At the r2SCAN+U+rVV10 level, MnBC₅O₅Cl₂ (Fdd2) shows an average Bader volume of Mn of 8.4 Å3, an average Bader volume of B of 6.5 Å3, an average Bader volume of C of 9.9 Å3, an average Bader volume of O of 19.4 Å3 and an average Bader volume of Cl of 32.6 Å3.